First-principles data

r2SCAN+rVV10 predicts that MoW₂Te₄Se₂ in P-6m2 has a D_calc of 8.46 g/cm³.